First-principles data

zinc-blende ZnS in F-43m by r2SCAN meta-GGA -> cell volume V (Z = 4) 156.6 Å³